With r2SCAN meta-GGA, we obtain for CaAgAu4 (F-43m) a heat of formation of -0.4 eV atom⁻¹.
With r2SCAN meta-GGA, we obtain for Ca2TiSe4 (Pbam) a heat of formation of -1.8 eV atom⁻¹.
Calculations on BSi<sub>2</sub>As (I-42d) with HSE06 hybrid DFT (remark: doubtful: it includes the strain energy of another functional's geometry) yield a heat of formation of -0.1 eV atom⁻¹.
With DFT (PBEsol), we obtain for Cr<sub>3</sub>B<sub>2</sub> (P4/mbm) a heat of formation of -0.5 eV atom⁻¹.